- Ni5SbGe2S8 (No. 1), pair in the close arrangement: HSEsol (remark: doubtful: it includes the strain energy of another functional's geometry) defect pairing energy (negative when pairing is favourable) -1.718 eV
- Ca3Zr3Te3S2O16 (No. 1), pair in the close arrangement: r2SCAN meta-GGA defect pairing energy (negative when pairing is favourable) 0.250 eV
- HfZr9Ga6O2 (No. 1), large pair separation: PET-MAD-S 1.6 (machine-learned potential) defect pairing energy (negative when pairing is favourable) -0.214 eV